Computed values

FeCuGa2 in P4/mmm, tetragonal by DFT (r2SCAN) (remark: doubtful: it relaxed to a cell whose proportions differ from the given one's by over 8%) → unit cell volume (4 atoms) 52.39 Å³, volume per atom 13.10 Å³
ScInF6 in R-3, rhombohedral by DFT (r2SCAN) → unit cell volume (hexagonal axes) 373.4 Å³, number of atoms in the cell 24
LaYBi in I4/mmm, tetragonal by DFT (r2SCAN) → unit cell volume 372.9 Å³, number of formula units Z 4
HfZrCN in P4mm, tetragonal by optB86b-vdW → unit cell volume 97.90 Å³, number of formula units Z 2
BaSrAuGe in R3m, rhombohedral by HISS → unit cell volume (hexagonal axes, 12 atoms) 463.6 Å³
Ti2CO6 in C222, orthorhombic by DFT-PBE → unit cell volume 277.5 Å³, number of atoms in the cell 18
Y2NAs in P3m1, trigonal by DFT-PBEsol → unit cell volume (Z = 1) 96.02 Å³
BaPd3Ga2 in P6/mmm by DFT (r2SCAN) → unit cell volume (6 atoms) 115.6 Å³
BaLaZn4 in P6/mmm by rev-vdW-DF2 → unit cell volume 150.0 Å³, number of formula units Z 1
copper by MEAM (force field) → unit cell volume 47.17 Å³, number of atoms in the cell 4
ScNi5Ge2 in Immm by DFT (r2SCAN) → unit cell volume (Z = 2) 209.8 Å³
Zr3S3Se2Te in Cm by rVV10 → unit cell volume 464.9 Å³, number of atoms in the cell 18, volume per atom 25.83 Å³
Sr2Zn4GaSnGe2 in Amm2, orthorhombic by hybrid DFT (HSE06) → unit cell volume 431.8 Å³, number of formula units Z 2
NaLiSe in F-43m, cubic by WC → unit cell volume 267.9 Å³, number of formula units Z 4
Sr2Cu2MgO2S2 in I4/mmm, tetragonal by DFT (r2SCAN) → unit cell volume 281.3 Å³, number of atoms in the cell 18
Yb2Pt2Pb in P4/mbm, tetragonal by DFT (r2SCAN) → unit cell volume (Z = 2) 221.5 Å³